Calculated properties

* Ni5O6 (space group No. 12): r2SCAN+U cell volume V (22 atoms) 212.1 Å³